Calculated properties

The (V_Mg + B_Mg) complex in MgO was studied in r2SCAN meta-GGA, where its E(+/2+) - E_VBM equals -0.37 eV, its E(0/+) - E_VBM equals -0.06 eV and its E(-/0) - E_VBM equals 0.26 eV. The (F_i + Li_Zn) complex in InGaZnO4 [P2/m, No. 10] (an ordered alloy) was studied in HSE06 hybrid DFT (remark: Li_Zn–F_i(+2) can rearrange into a lower defect; Li_Zn–F_i can rearrange into a lower defect), where its E(+/2+) - E_VBM equals 0.07 eV and its E_CBM - E(+/2+) equals 2.91 eV. Within r2SCAN meta-GGA, the (Y_Al + N_O) complex in alpha-Al2O3 (remark: the host may rearrange around N_O–Y_Al(+3)) is found to have an E(+/3+) - E_VBM of 0.23 eV. A H_i center in ordered Mg0.5Hg0.5Te [I-42d, No. 122] was studied in r2SCAN+rVV10 with HSE06 band edges, where its E(-/+) - E_VBM equals 1.09 eV and its E_CBM - E(-/+) equals 0.54 eV. An Al_Pb center in PbTi2O6 [C2/m, No. 12] was studied in DD-RSH-CAM, where its E(-/3+) - E_VBM equals 2.00 eV and its E_CBM - E(-/3+) equals 0.84 eV. A Sn_Sb center in orthorhombic Sb2Se3 [Pnma, No. 62] (site 4c at 0.03 0.25 0.24) was studied in r2SCAN+rVV10 with HSE06 band edges (remark: further charges may be stable; The perfect crystal gains by a distortion that a defect or a carrier set off in another calculation, so it is probably unstable at 0 K, and these numbers are for the undistorted form), where its E(-/0) - E_VBM equals 0.33 eV and its E_CBM - E(-/0) equals 0.56 eV. A V_Hg center in Na4HgP2 [R-3m, No. 166] was studied in r2SCAN+rVV10 with HSE06 band edges, where its E(0/+) - E_VBM equals 0.72 eV, its E_CBM - E(0/+) equals 0.87 eV, its E(2-/-) - E_VBM equals 1.55 eV and its E_CBM - E(2-/-) equals 0.03 eV. The (V_Ga + Be_Ga) complex in CuAu-I ordered In0.5Ga0.5As [P-4m2, No. 115] (an ordered alloy) was studied in r2SCAN meta-GGA (remark: Be_Ga–v_Ga can rearrange into a lower defect), where its E(3-/2-) - E_VBM equals 0.38 eV. Within HSE06 hybrid DFT, a Li_Mg center in MgHgZn2S4 [I-42m, No. 121] is found to have an E(-/+) - E_VBM of 0.70 eV and an E_CBM - E(-/+) of 1.98 eV. Li on Mg's site in BaCaMgAsP [Cmc21] was studied in DD-RSH-CAM, where its E(-/0) - E_VBM equals 0.02 eV and its E_CBM - E(-/0) equals 1.44 eV. Within r2SCAN+rVV10 with HSE06 band edges, interstitial As in As2Se3 [Pnma] (remark: further charges may be stable; The perfect crystal gains by a distortion that a defect or a carrier set off in another calculation, so it is probably unstable at 0 K, and these numbers are for the undistorted form) is found to have an E(+/3+) - E_VBM of 0.86 eV and an E_CBM - E(+/3+) of 0.41 eV. Within r2SCAN with HSE06 band edges, a V_In center in CuZn3InS5 [P1, No. 1] (site 1a at 0.5 0.06 0.8) (remark: further charges may be stable) is found to have an E(2-/+) - E_VBM of 0.51 eV, an E_CBM - E(2-/+) of 1.67 eV, an E(3-/2-) - E_VBM of 1.69 eV and an E_CBM - E(3-/2-) of 0.49 eV. Within r2SCAN with HSE06 band edges, a N_S center in NaCuTiS3 [Pnma, No. 62] (site 4c at 0.09 0.25 0.57) is found to have an E(-/0) - E_VBM of 0.07 eV and an E_CBM - E(-/0) of 0.89 eV. Within DD-RSH-CAM, a Mn_Ca center in Ca2NF [Fd-3m, No. 227] is found to have an E(3-/2-) - E_VBM of 3.53 eV and an E_CBM - E(3-/2-) of 0.33 eV. A Ta_Zn center in trirutile ZnTa2O6 was studied in DD-RSH-CAM (remark: further charges may be stable), where its E(2+/3+) - E_VBM equals 4.54 eV, its E_CBM - E(2+/3+) equals 0.92 eV, its E(-/2+) - E_VBM equals 4.65 eV and its E_CBM - E(-/2+) equals 0.81 eV. A C_Bi center in BaMg2Bi2 [P-3m1, No. 164] was studied in r2SCAN+rVV10 with HSE06 band edges, where its E(-/0) - E_VBM equals 0.02 eV and its E_CBM - E(-/0) equals 1.10 eV.